Computed values

| Compound | Space group | Case | Functional | Result |
|---|---|---|---|---|
| Y5NiPb3 | P63/mcm | - | r2SCAN | density of states within about 0.4 eV of the Fermi energy 0.651 states/eV per atom |
| SrMg6Ge2 | P4/mmm | Bi substituting for Ge, 1 in 8 | r2SCAN | density of states within about 0.4 eV of the Fermi energy 0.310 states/eV per atom |
| NbZn6Zr | Cmmm, orthorhombic | P4/mmm ordered phase | PBEsol | density of states within about 0.4 eV of the Fermi energy 0.520 states/eV per atom |
| C6Ti5W | P-6m2, hexagonal | - | optB88-vdW | density of states within about 0.4 eV of the Fermi energy 0.440 states/eV per atom |
| As4Co2Pd2Ti3 | Pm, monoclinic | neutral vacant arsenic site (next to 3 Co, 1 Pd and 4 Ti), 33-site supercell | r2SCAN | density of states within about 0.4 eV of the Fermi energy 0.532 states/eV per atom; spin polarization near EF -25.81 %; total spin magnetic moment of the cell 4.933 Bohr magnetons; largest local spin magnetic moment μ_spin 1.540 Bohr magnetons |
| V11Mo | Immm | -0.75% uniaxial strain along [010] | r2SCAN | density of states within about 0.4 eV of the Fermi energy 1.474 states/eV per atom; strain energy 0.418 meV atom⁻¹; σ (uniaxial, tension positive) -1.418 GPa |
| Ru3Si2Ta | P4/mmm, tetragonal | - | vdW-DF-cx | density of states within about 0.4 eV of the Fermi energy 0.514 states/eV per atom |
| TiRhP | Pnma | on the lattice of ZrRhP | OFR2 | density of states within about 0.4 eV of the Fermi energy 0.476 states/eV per atom |